DFT results

| formula | space group | case | method | remark | result |
|---|---|---|---|---|---|
| MgPdPt2O6 | Cmmm | - | r²SCAN | - | isochoric heat capacity (50 K) 21 J/(mol K); isochoric heat capacity (100 K) 65 J/(mol K); isochoric heat capacity (200 K) 135 J/(mol K); isochoric heat capacity (298 K) 179 J/(mol K); isochoric heat capacity (600 K) 227 J/(mol K); isochoric heat capacity (1000 K) 241 J/(mol K) |
| K4(CO3)2·3H2O | C2/c | - | r2SCAN+rVV10 | - | isochoric heat capacity (50 K) 84 J/(mol K); isochoric heat capacity (100 K) 181 J/(mol K); isochoric heat capacity (200 K) 258 J/(mol K); isochoric heat capacity (298 K) 307 J/(mol K); isochoric heat capacity (600 K) 395 J/(mol K); isochoric heat capacity (1000 K) 447 J/(mol K) |
| (10-10)-oriented Co2Ag surface | P-3m1 | slab thickness = 4.5 Å | PBEsol+DMFT | - | electronic heat capacity coefficient γ 70.50 mJ/(mol K²) |
| BaPtPbH2 | P63/mmc | - | r²SCAN | - | energy above hull 36 meV/atom; cohesive energy 3.67 eV/atom; states at Fermi level 0.25 per eV per atom; unenhanced Sommerfeld coefficient 2.95 mJ/(mol K²); density 9.29 g/cm³; formation energy with spin-orbit coupling -0.632 eV/atom |
| Sc3NiAl2 | P4/mmm | - | r²SCAN | - | energy above hull 55 meV/atom; cohesive energy 4.46 eV/atom; states at Fermi level 0.43 per eV per atom; unenhanced Sommerfeld coefficient 6.12 mJ/(mol K²); density 3.79 g/cm³ |
| Mg3ZnTe4 | P-43m | - | r2SCAN+rVV10 | - | isochoric heat capacity (50 K) 77.6 J/(mol K); isochoric heat capacity (100 K) 133.6 J/(mol K); isochoric heat capacity (200 K) 176.8 J/(mol K); isochoric heat capacity (298 K) 188.0 J/(mol K); isochoric heat capacity (600 K) 196.8 J/(mol K); isochoric heat capacity (1000 K) 198.4 J/(mol K) |
| PdSe2 | Pa-3 | - | PBEsol+DMFT | - | electronic heat capacity coefficient γ 5.040 mJ/(mol K²) |
| Mg2TiRh4In | P4/mmm | - | r²SCAN | - | energy above hull 0.0 meV/atom; cohesive energy 4.76 eV/atom; states at Fermi level 0.24 per eV per atom; unenhanced Sommerfeld coefficient 4.48 mJ/(mol K²); density 8.61 g/cm³ |
| V5Te4 | I4/m | pressurized to 6 GPa | PBEsol+DMFT | doubtful: the result may owe much to the strain of another method's geometry | electronic heat capacity coefficient γ 31.194 mJ/(mol K²) |
| Ce2Rh6H | Fm-3m | - | r²SCAN | - | energy above hull 0.0 meV/atom; cohesive energy 5.39 eV/atom; states at Fermi level 0.78 per eV per atom; unenhanced Sommerfeld coefficient 16.65 mJ/(mol K²); density 11.2 g/cm³ |
| Mn3Fe2Ge3O12 | Ia-3d | - | harmonic phonons (r2SCAN+U, with PBEsol+U's Born charges) | - | vibrational entropy at 298 K by r2SCAN+U 402 J/(mol K); harmonic heat capacity at 298 K by r2SCAN+U 380 J/(mol K); lowest phonon among the waves that double the cell (negative if imaginary) by r2SCAN+U 45 cm⁻¹; ratio of the lowest phonon gap's upper edge to its lower (1 if there is no gap) by r2SCAN+U 1.22; highest phonon at Γ without the LO shift by r2SCAN+U 835 cm⁻¹; most imaginary phonon (negative, or 0 if there is none) by r2SCAN+U 0 cm⁻¹ |
| BaCuInF7 | C2/c | - | r²SCAN | - | isochoric heat capacity (50 K) 58 J/(mol K); isochoric heat capacity (100 K) 122 J/(mol K); isochoric heat capacity (200 K) 189 J/(mol K); isochoric heat capacity (298 K) 217 J/(mol K); isochoric heat capacity (600 K) 240 J/(mol K); isochoric heat capacity (1000 K) 246 J/(mol K) |